Calculated properties

We ran r2SCAN, harmonic, at constant volume on AuThN [P4/nmm] and found that its Cv (r2SCAN, harmonic, T = 298 K) is 66.0 J/(mol K). When CuAu-ordered GaInSb₂ is calculated with PET-OMAD-S (machine-learned potential), the average linear CTE at 300 K is 3.516 ppm/°C, the Gruneisen gamma at 300 K is 0.362, the molar heat capacity at constant pressure and 300 K is 96.24 J/(mol K) and the third-law entropy at 298.15 K is 167.36 J/(mol K). We ran GGA-PBEsol on indium gallium phosphide (In₃GaP₄) [P4̄3m] and found that its average linear CTE at 300 K is 4.747 ppm/°C, its Gruneisen gamma at 300 K is 0.646, its molar heat capacity at constant pressure and 300 K is 180.08 J/(mol K) and its third-law entropy at 298.15 K is 246.72 J/(mol K). We ran a learned potential, harmonic, on a structure that the potential relaxed and DFT didn't on La2Be2TiO7 [P-421m] and found that its upper-to-lower edge frequency ratio of the lowest phonon band gap (machine-learning potential, 1 if no gap) is 1.06, its vibrational zero-point energy calculated with a machine learning force field is 77.8 meV per atom and its vibrational entropy at 298 K from a machine-learning potential is 206 J/(mol K).